Computed values

formula; space group; method; result
cubic Fr2RbScF6; Fm-3m, cubic; r²SCAN; "volume of the unit cell 842.0 Å³; number of formula units Z 4"
tetragonal Al3NSb2; I-4m2, tetragonal; PW91; volume of the unit cell (Z = 2) 263.7 Å³
monoclinic HfZrV10; C2/m, monoclinic; MACE-MPA-0 (machine-learned potential); "volume of the unit cell 359.6 Å³; number of atoms in the cell 24"
tetragonal V5SiC2; I4/mcm, tetragonal; r²SCAN; "volume of the unit cell 339.2 Å³; number of formula units Z 4; volume per atom 10.60 Å³"
hexagonal Fr6Se2IBr; P-6m2, hexagonal; PET-MAD-S 1.6 (machine-learned potential); "volume of the unit cell 594.8 Å³; number of formula units Z 1"
tetragonal ZrSiTe; P4/nmm, tetragonal; PBEsol; "volume of the unit cell (Z = 2) 124.7 Å³; volume per atom 20.79 Å³"
BaSrBi2O2S3; Cm; HSE06; "volume of the unit cell 431.4 Å³; number of formula units Z 2; volume per atom 23.97 Å³"
trigonal YAlN2; P3m1, trigonal; PBEsol; volume of the unit cell (4 atoms) 56.38 Å³